compound  space group  functional  unit cell volume (Z = 1) [Å³]
BiTeSe4  P2/m  LDA  157.3